Simulation summary

Task: estimate the DFT-PBEsol result for TiNiGe (space group P$\bar{6}$m2, no. 187).
Answer: unit cell volume (Z = 1) 40.36 Å³

Q: What does MS2 give for SrPd$_{2}$Ge$_{2}$ (space group I4/mmm, no. 139)?
A: The unit cell volume (Z = 2) is 196.9 Å³ and the volume per atom is 19.69 Å³.

Q: What does DFT-PBEsol give for BaPb$_{3}$Se$_{4}$ (space group Cmmm, no. 65)?
A: The unit cell volume is 481.1 Å³ and the number of formula units Z is 2.

Q: What does r²SCAN+rVV10 give for Rb2PdCl3F (space group Amm2)?
A: The unit cell volume (14 atoms) is 382.6 Å³.

Task: estimate the SCAN result for GaAlBAs$_{3}$ (space group C222$_{1}$, no. 20).
Answer: unit cell volume (Z = 4) 462.7 Å³

Q: What does DFT-HSE06 give for BaAuAgGe$_{2}$ (space group F222, no. 22)?
A: The unit cell volume (Z = 4) is 457.3 Å³.

Q: What does DFT (LDA) give for InB$_{3}$N$_{4}$ (space group P$\bar{4}$3m, no. 215)?
A: The unit cell volume is 62.18 Å³, the number of atoms in the cell is 8 and the volume per atom is 7.772 Å³.

Q: What does DFT-PBEsol give for Ti5Ni6Al (space group Immm)?
A: The unit cell volume is 307.0 Å³ and the number of atoms in the cell is 24.

Q: What does DFT-PBEsol give for SiGe (space group R3m)?
A: The unit cell volume (hexagonal axes) is 510.6 Å³, the number of formula units Z is 12 and the volume per atom is 21.28 Å³.

Task: estimate the GFN1-xTB (tight binding) result for InGaP$_{2}$ (space group P3m1, no. 156).
Answer: unit cell volume 289.7 Å³ and number of formula units Z 3

Task: estimate the DFT-PBE result for Li$_{6}$BeSi$_{2}$ (space group P3m1, no. 156).
Answer: unit cell volume 119.8 Å³ and number of atoms in the cell 9

Task: estimate the DFT-HSE06 result for cadmoselite (cadmium(II) selenide).
Answer: unit cell volume 116.1 Å³, number of atoms in the cell 4 and volume per atom 29.04 Å³